formula	space group	method	average Bader volume of Ni [Å³]	average Bader volume of Ag [Å³]	average Bader volume of Au [Å³]
NiAg2Au8	C2/m, #12	r2SCAN meta-GGA	11.6	15.3	17.9